Q: What does r²SCAN+SOC give for Na3ScSe6Y2 (C2/m)?
A: The r²SCAN energy gap with spin-orbit interaction is 1.86 eV.

Task: estimate the r²SCAN+SOC result for AgBi2FSe3 (P21/m).
Answer: r²SCAN energy gap with spin-orbit interaction 0.42 eV

Q: What does r²SCAN+SOC give for Ba4BiOP (I4mm)?
A: The r²SCAN energy gap with spin-orbit interaction is 0.51 eV.

Q: What does r²SCAN+SOC give for AsCa4NSe (I4mm)?
A: The r²SCAN energy gap with spin-orbit interaction is 1.27 eV.

Task: estimate the r²SCAN+SOC result for Li8N2Po (I41md).
Answer: r²SCAN energy gap with spin-orbit interaction 2.26 eV

Q: What does r²SCAN+SOC give for CuIn3Sb2Te2 (P-4m2)?
A: The r²SCAN energy gap with spin-orbit interaction is 0.00 eV.

Q: What does r²SCAN+SOC give for BaIn2ZrF8 (P2/m)?
A: The r²SCAN energy gap with spin-orbit interaction is 2.43 eV.

Q: What does r²SCAN+SOC give for K3Nb2O8Sc (P-3m1)?
A: The r²SCAN energy gap with spin-orbit interaction is 4.42 eV.

Q: What does r²SCAN+SOC give for I3O2Rb7 (Cmmm)?
A: The r²SCAN energy gap with spin-orbit interaction is 1.23 eV.

Q: What does r²SCAN+SOC give for BrO2SbZn (P21/m)?
A: The r²SCAN energy gap with spin-orbit interaction is 2.88 eV.

Q: What does r²SCAN+SOC give for Sr4N2HI (R-3m)?
A: The r²SCAN energy gap with spin-orbit interaction is 2.27 eV.

Task: estimate the r²SCAN+SOC result for Nb2Te9 (P-1).
Answer: r²SCAN energy gap with spin-orbit interaction 0.53 eV